Task: estimate the HSE06 result for Rb2Ga4O7 in P-31m, trigonal.
Answer: calculated min. direct gap 4.74 eV and calculated band-gap energy (incl. SOC) 4.73 eV

Q: What does HSE06 + SOC give for BaSrMgAsP in Cmc21?
A: The intrinsic σ/τ along the a axis at 900 K is 0.00099 ×10¹⁸ per Ω m s, the undoped electrical conductivity over relaxation time along the b axis at 900 K is 0.00021 ×10¹⁸ per Ω m s and the c-axis electrical conductivity per relaxation time σ/τ of the undoped material at 900 K is 0.00037 ×10¹⁸ per Ω m s.